Ca2Rh5AgB2 (space group P4/mbm) | r²SCAN | formation energy per atom: -0.5 eV per atom
YbKAsO4 (space group R-3, no. 148) | r²SCAN | formation energy per atom: -2.2 eV per atom